DFT results

DFT (r2SCAN) run on GdCoH6 [R-3m] finished: bulk/shear modulus ratio = 1.52, longitudinal acoustic velocity = 5.09 km/s, vt = 3.01 km/s, average sound velocity = 3.33 km/s, Debye temperature θD = 507 K, minimum lattice thermal conductivity κ_min = 1.6 W/m·K
DFT (r2SCAN) run on triclinic Be2 Cs1 H1 O8 P2 [P-1, no. 2] finished: bulk/shear modulus ratio = 1.33, longitudinal acoustic velocity = 5.82 km/s, vt = 3.56 km/s, average sound velocity = 3.93 km/s, Debye temperature θD = 508 K, minimum lattice thermal conductivity κ_min = 1.4 W/m·K
r2SCAN+rVV10 run on monoclinic AlC4N2H4Br3 [C2/c, no. 15] finished: bulk/shear modulus ratio = 1.91, longitudinal acoustic velocity = 3.19 km/s, vt = 1.77 km/s, average sound velocity = 1.97 km/s, Debye temperature θD = 238 K, minimum lattice thermal conductivity κ_min = 0.62 W/m·K
DFT (r2SCAN) run on tetragonal Ir2 Pd1 Ti1 [P4/mmm, no. 123] (remark: metallic, and in good metals electrons carry most of the heat) finished: bulk/shear modulus ratio = 1.74, longitudinal acoustic velocity = 5.62 km/s, vt = 3.21 km/s, average sound velocity = 3.56 km/s, Debye temperature θD = 437 K, minimum lattice thermal conductivity κ_min = 1.1 W/m·K
DFT (r2SCAN) run on tetragonal Al1 Mn1 Ni6 [P4/mmm, no. 123] (remark: metallic, and in good metals electrons carry most of the heat) finished: bulk/shear modulus ratio = 1.98, longitudinal acoustic velocity = 6.30 km/s, vt = 3.46 km/s, average sound velocity = 3.86 km/s, Debye temperature θD = 515 K, minimum lattice thermal conductivity κ_min = 1.5 W/m·K
DFT (r2SCAN) run on SrCa2MoO6 [P21/c] finished: bulk/shear modulus ratio = 1.88, longitudinal acoustic velocity = 6.58 km/s, vt = 3.67 km/s, average sound velocity = 4.09 km/s, Debye temperature θD = 510 K, minimum lattice thermal conductivity κ_min = 1.4 W/m·K
DFT (r2SCAN) run on monoclinic Hf4 N1 O1 [P21/c, no. 14] (remark: metallic, and in good metals electrons carry most of the heat) finished: bulk/shear modulus ratio = 1.60, longitudinal acoustic velocity = 5.05 km/s, vt = 2.95 km/s, average sound velocity = 3.27 km/s, Debye temperature θD = 392 K, minimum lattice thermal conductivity κ_min = 0.99 W/m·K
DFT (r2SCAN) run on rhombohedral Al2 La1 Mg1 Pd4 [R-3m, no. 166] (remark: metallic, and in good metals electrons carry most of the heat) finished: bulk/shear modulus ratio = 3.19, longitudinal acoustic velocity = 4.51 km/s, vt = 2.12 km/s, average sound velocity = 2.39 km/s, Debye temperature θD = 272 K, minimum lattice thermal conductivity κ_min = 0.71 W/m·K
DFT (r2SCAN) run on monoclinic Ba2 O11 P2 Te1 Zn2 [P21/c, no. 14] finished: bulk/shear modulus ratio = 2.06, longitudinal acoustic velocity = 4.29 km/s, vt = 2.33 km/s, average sound velocity = 2.60 km/s, Debye temperature θD = 315 K, minimum lattice thermal conductivity κ_min = 0.82 W/m·K
DFT (r2SCAN) run on PdCu4 [P42/m] (remark: metallic, and in good metals electrons carry most of the heat) finished: bulk/shear modulus ratio = 3.29, longitudinal acoustic velocity = 4.90 km/s, vt = 2.28 km/s, average sound velocity = 2.57 km/s, Debye temperature θD = 332 K, minimum lattice thermal conductivity κ_min = 0.99 W/m·K
r2SCAN+rVV10 run on triclinic C18H20Cl6N2Si2 [P-1, no. 2] finished: bulk/shear modulus ratio = 1.66, longitudinal acoustic velocity = 3.45 km/s, vt = 1.99 km/s, average sound velocity = 2.21 km/s, Debye temperature θD = 288 K, minimum lattice thermal conductivity κ_min = 0.79 W/m·K
DFT (r2SCAN) run on rhombohedral Ag3 S8 Sn1 Y3 [R-3m, no. 166] finished: bulk/shear modulus ratio = 3.25, longitudinal acoustic velocity = 4.27 km/s, vt = 1.99 km/s, average sound velocity = 2.24 km/s, Debye temperature θD = 236 K, minimum lattice thermal conductivity κ_min = 0.57 W/m·K
DFT (r2SCAN) run on GeB3 [Imma] finished: bulk/shear modulus ratio = 1.15, longitudinal acoustic velocity = 8.95 km/s, vt = 5.68 km/s, average sound velocity = 6.25 km/s, Debye temperature θD = 846 K, minimum lattice thermal conductivity κ_min = 2.3 W/m·K
DFT (r2SCAN) run on tetragonal Ag1 Ba2 Co1 N1 [P4/mmm, no. 123] (remark: metallic, and in good metals electrons carry most of the heat) finished: bulk/shear modulus ratio = 1.97, longitudinal acoustic velocity = 3.83 km/s, vt = 2.11 km/s, average sound velocity = 2.35 km/s, Debye temperature θD = 242 K, minimum lattice thermal conductivity κ_min = 0.53 W/m·K
r2SCAN+rVV10 run on NiRhTe4 [C2/m] (remark: metallic, and in good metals electrons carry most of the heat) finished: bulk/shear modulus ratio = 2.07, longitudinal acoustic velocity = 3.37 km/s, vt = 1.83 km/s, average sound velocity = 2.04 km/s, Debye temperature θD = 212 K, minimum lattice thermal conductivity κ_min = 0.48 W/m·K
r2SCAN+U run on orthorhombic Ba1 Nd2 Ni1 O5 [Immm, no. 71] finished: bulk/shear modulus ratio = 2.08, longitudinal acoustic velocity = 5.55 km/s, vt = 3.00 km/s, average sound velocity = 3.35 km/s, Debye temperature θD = 406 K, minimum lattice thermal conductivity κ_min = 1.1 W/m·K
DFT (r2SCAN) run on LaTiPt2Zn [I-4m2] (remark: metallic, and in good metals electrons carry most of the heat) finished: bulk/shear modulus ratio = 5.65, longitudinal acoustic velocity = 3.77 km/s, vt = 1.43 km/s, average sound velocity = 1.62 km/s, Debye temperature θD = 178 K, minimum lattice thermal conductivity κ_min = 0.50 W/m·K
DFT (r2SCAN) run on orthorhombic Ga1 Pd6 Sc1 [Cmmm, no. 65] (remark: metallic, and in good metals electrons carry most of the heat) finished: bulk/shear modulus ratio = 4.41, longitudinal acoustic velocity = 4.55 km/s, vt = 1.90 km/s, average sound velocity = 2.14 km/s, Debye temperature θD = 258 K, minimum lattice thermal conductivity κ_min = 0.76 W/m·K
DFT (r2SCAN) run on orthorhombic Ag2 Al9 La3 [Immm, no. 71] (remark: metallic, and in good metals electrons carry most of the heat) finished: bulk/shear modulus ratio = 1.60, longitudinal acoustic velocity = 5.34 km/s, vt = 3.12 km/s, average sound velocity = 3.46 km/s, Debye temperature θD = 373 K, minimum lattice thermal conductivity κ_min = 0.84 W/m·K
DFT (r2SCAN) run on Y3IrGa5 [P-62m] (remark: metallic, and in good metals electrons carry most of the heat) finished: bulk/shear modulus ratio = 1.47, longitudinal acoustic velocity = 4.91 km/s, vt = 2.93 km/s, average sound velocity = 3.24 km/s, Debye temperature θD = 357 K, minimum lattice thermal conductivity κ_min = 0.82 W/m·K
DFT (r2SCAN) run on HfPt5Ge [P4/mmm] (remark: metallic, and in good metals electrons carry most of the heat) finished: bulk/shear modulus ratio = 2.63, longitudinal acoustic velocity = 4.35 km/s, vt = 2.18 km/s, average sound velocity = 2.45 km/s, Debye temperature θD = 288 K, minimum lattice thermal conductivity κ_min = 0.76 W/m·K
DFT (r2SCAN) run on trigonal Mn1 S6 Ti3 [P-31c, no. 163] finished: bulk/shear modulus ratio = 1.28, longitudinal acoustic velocity = 5.72 km/s, vt = 3.54 km/s, average sound velocity = 3.90 km/s, Debye temperature θD = 441 K, minimum lattice thermal conductivity κ_min = 1.0 W/m·K
r2SCAN+U run on triclinic Ca6 Co3 O12 Rh1 [P-1, no. 2] finished: bulk/shear modulus ratio = 2.09, longitudinal acoustic velocity = 6.85 km/s, vt = 3.70 km/s, average sound velocity = 4.13 km/s, Debye temperature θD = 544 K, minimum lattice thermal conductivity κ_min = 1.5 W/m·K
DFT (r2SCAN) run on tetragonal Ba1 In3 Sr2 [P4/mmm, no. 123] (remark: metallic, and in good metals electrons carry most of the heat) finished: bulk/shear modulus ratio = 1.63, longitudinal acoustic velocity = 3.19 km/s, vt = 1.85 km/s, average sound velocity = 2.05 km/s, Debye temperature θD = 187 K, minimum lattice thermal conductivity κ_min = 0.36 W/m·K
DFT (r2SCAN) run on trigonal Nb2 Ta7 [P-3m1, no. 164] (remark: metallic, and in good metals electrons carry most of the heat) finished: bulk/shear modulus ratio = 3.18, longitudinal acoustic velocity = 4.33 km/s, vt = 2.04 km/s, average sound velocity = 2.30 km/s, Debye temperature θD = 261 K, minimum lattice thermal conductivity κ_min = 0.68 W/m·K
DFT (r2SCAN) run on rhombohedral Ca1 Hf1 S6 Sc2 [R3, no. 146] finished: bulk/shear modulus ratio = 2.35, longitudinal acoustic velocity = 5.77 km/s, vt = 3.00 km/s, average sound velocity = 3.36 km/s, Debye temperature θD = 356 K, minimum lattice thermal conductivity κ_min = 0.83 W/m·K
DFT (r2SCAN) run on orthorhombic B4 Er1 Fe1 [Pbam, no. 55] (remark: metallic, and in good metals electrons carry most of the heat) finished: bulk/shear modulus ratio = 1.05, longitudinal acoustic velocity = 7.71 km/s, vt = 5.00 km/s, average sound velocity = 5.48 km/s, Debye temperature θD = 775 K, minimum lattice thermal conductivity κ_min = 2.2 W/m·K
DFT (r2SCAN) run on τ-boride Sc2Ni21B6 (remark: metallic, and in good metals electrons carry most of the heat) finished: bulk/shear modulus ratio = 2.43, longitudinal acoustic velocity = 6.66 km/s, vt = 3.43 km/s, average sound velocity = 3.84 km/s, Debye temperature θD = 533 K, minimum lattice thermal conductivity κ_min = 1.6 W/m·K
r2SCAN+rVV10 run on orthorhombic Au1 Cl1 Te2 [Cmcm, no. 63] (remark: metallic, and in good metals electrons carry most of the heat) finished: bulk/shear modulus ratio = 2.25, longitudinal acoustic velocity = 3.04 km/s, vt = 1.60 km/s, average sound velocity = 1.79 km/s, Debye temperature θD = 179 K, minimum lattice thermal conductivity κ_min = 0.39 W/m·K
DFT (r2SCAN) run on orthorhombic As1 H1 Na4 O5 [Pnma, no. 62] finished: bulk/shear modulus ratio = 1.73, longitudinal acoustic velocity = 5.46 km/s, vt = 3.12 km/s, average sound velocity = 3.46 km/s, Debye temperature θD = 447 K, minimum lattice thermal conductivity κ_min = 1.2 W/m·K
DFT (r2SCAN) run on tetragonal Pt1 Ru4 V5 [P4/mmm, no. 123] (remark: metallic, and in good metals electrons carry most of the heat) finished: bulk/shear modulus ratio = 2.46, longitudinal acoustic velocity = 5.80 km/s, vt = 2.98 km/s, average sound velocity = 3.34 km/s, Debye temperature θD = 414 K, minimum lattice thermal conductivity κ_min = 1.1 W/m·K
DFT (r2SCAN) run on hexagonal sodium peroxide (Na2O2) [P-62m, no. 189] finished: bulk/shear modulus ratio = 1.64, longitudinal acoustic velocity = 6.25 km/s, vt = 3.63 km/s, average sound velocity = 4.02 km/s, Debye temperature θD = 521 K, minimum lattice thermal conductivity κ_min = 1.4 W/m·K